First-principles data

1. BiSnMg2 in No. 1: HSE computed band-gap energy 0.0 eV